Simulation summary

1. monoclinic BeNa2O2 [P2_1/c]: DFT-r2SCAN Be–O nearest-neighbor distance 1.52 Å, Na–O nearest-neighbor distance 2.23 Å
2. orthorhombic InSc14Zr [Amm2]: DFT-r2SCAN Sc–In nearest-neighbor distance 3.01 Å, shortest Sc–Sc bond length 3.09 Å, Sc–Zr nearest-neighbor distance 3.15 Å